Computed values

Calculations on MnTaN2 (Cmcm) with DFT (r2SCAN) yield a unit-cell volume of 165.9 Å³ and a number of atoms in the cell of 16.
Calculations on Hg1 K2 O2 (I4/mmm, #139) with DFT (r2SCAN) yield a conventional cell volume of 212.1 Å³, a number of formula units Z of 2 and a volume per atom of 21.21 Å³.
With DFT-PBEsol, we obtain for Ti2CGe MAX phase (P63/mmc) a conventional cell volume of 104.0 Å³ and a number of atoms in the cell of 8.
Calculations on Cl2 Cu2 Fr1 I1 (P2_1/m, #11) with r²SCAN+rVV10 yield a cell volume (Z = 2) of 338.6 Å³.
Calculations on Cr2 Hf3 In3 (Immm, #71) with DFT-PBEsol (remark: not the ground state) yield a volume of the conventional unit cell of 299.3 Å³ and a number of formula units Z of 2.
Calculations on HfSnPtSe6 (P3m1) with r²SCAN+D3(BJ) yield a unit-cell volume (Z = 1) of 218.4 Å³.
Calculations on C1 Cr1 Pd7 (I4mm, #107) with DFT-PBE yield a volume of the conventional unit cell (Z = 2) of 259.6 Å³.
With r²SCAN+rVV10, we obtain for Fe2Ga2Te5 (Cmcm) a unit cell volume of 978.8 Å³, a number of atoms in the cell of 36 and a volume per atom of 27.19 Å³.
With DFT (LDA), we obtain for CaTiF6 (Fm-3m) a volume of the unit cell of 533.6 Å³ and a number of formula units Z of 4.
With DFT (LDA), we obtain for Li2 Mn1 Sn1 (Fm-3m, #225) a cell volume V (Z = 4) of 237.0 Å³.
Calculations on O6 Si1 Sr2 Ti1 (Fm-3m, #225) with DFT (r2SCAN) yield a conventional cell volume (40 atoms) of 430.8 Å³.
Calculations on Hf3Se2 (I4/mmm) with HSE06+D3(BJ) yield a volume of the unit cell (10 atoms) of 197.7 Å³.